compound	symmetry	theory	result
GeMg2Se6Ti	#146	r2SCAN	cell volume (hexagonal axes) 677.5 Å³; number of atoms in the cell 30
Zr3SiO8	P2/m	PET-MAD-S 1.6+D3(BJ) (machine-learned potential)	conventional cell volume 138.0 Å³; number of atoms in the cell 12
Hf2InTe4	#10	PBEsol	conventional cell volume (Z = 1) 222.4 Å³
Cl6GdNaRb2	#128	r2SCAN+rVV10	unit-cell volume 584.8 Å³; number of atoms in the cell 20
ordered W0.5Mo0.5	#166	PBEsol	conventional cell volume (hexagonal axes, 6 atoms) 95.70 Å³
TaV2	#139	SevenNet-l3i5 (machine-learned potential)	conventional cell volume (Z = 2) 89.22 Å³
AsAuK2	#63	r2SCAN+rVV10	unit-cell volume 458.1 Å³; number of atoms in the cell 16; volume per atom 28.63 Å³
potassium pentafluorotellurate	#57	r2SCAN	unit cell volume 485.0 Å³; number of formula units Z 4